Computed values

Compound & Space group & Theory & Net moment [μB/atom] \\
\hline
Ag3HfF9 & Cc & r²SCAN & 0.00 \\
rhombohedral CaGa₂I₆ & R3 & r²SCAN+rVV10 & 0.00 \\